r2SCAN meta-GGA predicts that cubic Y₄MgNi (F-43m) has an average partial charge on yttrium by Bader partitioning of 0.97 e and an average partial charge on nickel by Bader partitioning of -2.54 e. r2SCAN meta-GGA gives Mg3IrPt2 (Cmmm) an average partial charge on magnesium by Bader partitioning of 1.62 e, an average partial charge on iridium by Bader partitioning of -1.73 e and an average partial charge on platinum by Bader partitioning of -1.57 e. r2SCAN+rVV10 predicts that hexagonal C₈H₄F₆N₄Zn (P6₄) has an average partial charge on zinc by Bader partitioning of 1.28 e, an average partial charge on carbon by Bader partitioning of 0.96 e, an average partial charge on nitrogen by Bader partitioning of -1.32 e, an average partial charge on hydrogen by Bader partitioning of 0.09 e and an average partial charge on fluorine by Bader partitioning of -0.67 e. r2SCAN+rVV10 gives monoclinic PaICl (C2/m) an average partial charge on protactinium by Bader partitioning of 1.28 e, an average partial charge on iodine by Bader partitioning of -0.55 e and an average partial charge on chlorine by Bader partitioning of -0.73 e. r2SCAN+rVV10 gives K2MgHgI6 (P1) an average partial charge on potassium by Bader partitioning of 0.85 e, an average partial charge on magnesium by Bader partitioning of 1.65 e, an average partial charge on mercury by Bader partitioning of 0.42 e and an average partial charge on iodine by Bader partitioning of -0.63 e. r2SCAN+rVV10 gives tetragonal K₄H₂S (I4₁/amd) an average partial charge on potassium by Bader partitioning of 0.78 e, an average partial charge on hydrogen by Bader partitioning of -0.79 e and an average partial charge on sulfur by Bader partitioning of -1.54 e. r2SCAN meta-GGA gives NaBeBO3 (P-1) an average partial charge on sodium by Bader partitioning of 0.88 e, an average partial charge on beryllium by Bader partitioning of 1.77 e, an average partial charge on boron by Bader partitioning of 2.43 e and an average partial charge on oxygen by Bader partitioning of -1.69 e. r2SCAN+rVV10 gives monoclinic C₈H₆Cl₂HgN₄ (P2/c) an average partial charge on mercury by Bader partitioning of 0.97 e, an average partial charge on carbon by Bader partitioning of 0.57 e, an average partial charge on nitrogen by Bader partitioning of -1.29 e, an average partial charge on hydrogen by Bader partitioning of 0.13 e and an average partial charge on chlorine by Bader partitioning of -0.58 e. r2SCAN meta-GGA gives rhombohedral FrAmF₆ (R-3) an average partial charge on francium by Bader partitioning of 0.98 e, an average partial charge on americium by Bader partitioning of 2.80 e and an average partial charge on fluorine by Bader partitioning of -0.63 e. r2SCAN+rVV10 predicts that monoclinic LiAuI₄ (P2₁/c) has an average partial charge on lithium by Bader partitioning of 0.91 e, an average partial charge on gold by Bader partitioning of 0.15 e and an average partial charge on iodine by Bader partitioning of -0.26 e. r2SCAN meta-GGA gives tetragonal V₂Ru₃Ga (P4/mmm) an average partial charge on vanadium by Bader partitioning of 1.17 e, an average partial charge on ruthenium by Bader partitioning of -0.92 e and an average partial charge on gallium by Bader partitioning of 0.44 e. r2SCAN meta-GGA gives monoclinic Fe₉Rh₃B₄ (Pm) an average partial charge on iron by Bader partitioning of 0.42 e, an average partial charge on rhodium by Bader partitioning of -0.43 e and an average partial charge on boron by Bader partitioning of -0.61 e. r2SCAN+rVV10 gives monoclinic Ba₆Ga₂I₃Br (C2/m) an average partial charge on barium by Bader partitioning of 1.23 e, an average partial charge on gallium by Bader partitioning of -1.89 e, an average partial charge on iodine by Bader partitioning of -0.89 e and an average partial charge on bromine by Bader partitioning of -0.91 e. r2SCAN meta-GGA gives triclinic CsLaTe₃O₈ (P-1) an average partial charge on cesium by Bader partitioning of 0.90 e, an average partial charge on lanthanum by Bader partitioning of 2.27 e, an average partial charge on tellurium by Bader partitioning of 2.34 e and an average partial charge on oxygen by Bader partitioning of -1.27 e. r2SCAN meta-GGA predicts that tetragonal LaMg₂PtAu (I4mm) has an average partial charge on lanthanum by Bader partitioning of 1.62 e, an average partial charge on magnesium by Bader partitioning of 1.49 e, an average partial charge on platinum by Bader partitioning of -2.49 e and an average partial charge on gold by Bader partitioning of -2.11 e. r2SCAN meta-GGA predicts that monoclinic GdTa₃O₉ (C2/m) has an average partial charge on gadolinium by Bader partitioning of 2.25 e, an average partial charge on tantalum by Bader partitioning of 3.05 e and an average partial charge on oxygen by Bader partitioning of -1.27 e. r2SCAN+rVV10 predicts that triclinic C₁₅H₁₆N₂ (P-1) has an average partial charge on carbon by Bader partitioning of 0.11 e, an average partial charge on hydrogen by Bader partitioning of 0.07 e and an average partial charge on nitrogen by Bader partitioning of -1.36 e. r2SCAN meta-GGA predicts that orthorhombic Na₃PdH₄ (Pmn2₁) has an average partial charge on sodium by Bader partitioning of 0.81 e, an average partial charge on palladium by Bader partitioning of -0.48 e and an average partial charge on hydrogen by Bader partitioning of -0.49 e. r2SCAN meta-GGA predicts that trigonal YMgPt₂Al₂ (P-3m1) has an average partial charge on yttrium by Bader partitioning of 1.81 e, an average partial charge on magnesium by Bader partitioning of 1.60 e, an average partial charge on platinum by Bader partitioning of -3.29 e and an average partial charge on aluminum by Bader partitioning of 1.58 e. r2SCAN+rVV10 predicts that monoclinic ordered TlBr₀.₄Cl₀.₆ (C2/m) has an average partial charge on thallium by Bader partitioning of 0.70 e, an average partial charge on bromine by Bader partitioning of -0.68 e and an average partial charge on chlorine by Bader partitioning of -0.71 e. r2SCAN+rVV10 predicts that monoclinic RbRe₃Cl₁₀ (C2/m) has an average partial charge on rubidium by Bader partitioning of 0.87 e, an average partial charge on rhenium by Bader partitioning of 1.34 e and an average partial charge on chlorine by Bader partitioning of -0.49 e. r2SCAN meta-GGA predicts that NiIrP (F-43m) has an average partial charge on nickel by Bader partitioning of 0.29 e, an average partial charge on iridium by Bader partitioning of -0.35 e and an average partial charge on phosphorus by Bader partitioning of 0.06 e. r2SCAN meta-GGA predicts that monoclinic CaWN₃ (C2/m) has an average partial charge on calcium by Bader partitioning of 1.56 e, an average partial charge on tungsten by Bader partitioning of 2.49 e and an average partial charge on nitrogen by Bader partitioning of -1.35 e. r2SCAN meta-GGA gives TiV4Mo5 (P4/mmm) an average partial charge on titanium by Bader partitioning of 1.08 e, an average partial charge on vanadium by Bader partitioning of 0.63 e and an average partial charge on molybdenum by Bader partitioning of -0.72 e. r2SCAN meta-GGA gives monoclinic GdYW₂Si₂C (Cm) an average partial charge on gadolinium by Bader partitioning of 1.56 e, an average partial charge on yttrium by Bader partitioning of 1.72 e, an average partial charge on tungsten by Bader partitioning of 0.26 e, an average partial charge on silicon by Bader partitioning of -1.02 e and an average partial charge on carbon by Bader partitioning of -1.77 e. r2SCAN+rVV10 gives monoclinic C₁₁H₁₈O₄ (P2₁) an average partial charge on carbon by Bader partitioning of 0.28 e, an average partial charge on hydrogen by Bader partitioning of 0.10 e and an average partial charge on oxygen by Bader partitioning of -1.20 e. r2SCAN+rVV10 gives Na3InU3Se8 (R-3m) an average partial charge on sodium by Bader partitioning of 0.86 e, an average partial charge on indium by Bader partitioning of 1.17 e, an average partial charge on uranium by Bader partitioning of 1.89 e and an average partial charge on selenium by Bader partitioning of -1.18 e. r2SCAN meta-GGA gives Ba4CeRh3O12 (C2/m) an average partial charge on barium by Bader partitioning of 1.62 e, an average partial charge on cerium by Bader partitioning of 2.28 e, an average partial charge on rhodium by Bader partitioning of 1.54 e and an average partial charge on oxygen by Bader partitioning of -1.12 e. r2SCAN meta-GGA predicts that rhombohedral Na₂Zr₄(AsO₄)₃(PO₄)₃ (R32) has an average partial charge on sodium by Bader partitioning of 0.92 e, an average partial charge on zirconium by Bader partitioning of 2.81 e, an average partial charge on arsenic by Bader partitioning of 2.94 e, an average partial charge on phosphorus by Bader partitioning of 3.91 e and an average partial charge on oxygen by Bader partitioning of -1.40 e. r2SCAN meta-GGA gives orthorhombic Rh₅IrGa₆ (Immm) an average partial charge on rhodium by Bader partitioning of -0.64 e, an average partial charge on iridium by Bader partitioning of -1.01 e and an average partial charge on gallium by Bader partitioning of 0.70 e. r2SCAN+rVV10 predicts that monoclinic Na₂InAsTe₄ (P2/m) has an average partial charge on sodium by Bader partitioning of 0.84 e, an average partial charge on indium by Bader partitioning of 0.97 e, an average partial charge on arsenic by Bader partitioning of 0.34 e and an average partial charge on tellurium by Bader partitioning of -0.75 e. r2SCAN+rVV10 gives monoclinic Rb₃AuBrCl (P2₁/m) an average partial charge on rubidium by Bader partitioning of 0.82 e, an average partial charge on gold by Bader partitioning of -0.80 e, an average partial charge on bromine by Bader partitioning of -0.82 e and an average partial charge on chlorine by Bader partitioning of -0.86 e.